zinc-blende BePo / strained cells' stresses (r2SCAN+rVV10) / longitudinal elastic constant c_l (input to AMSET): 99 GPa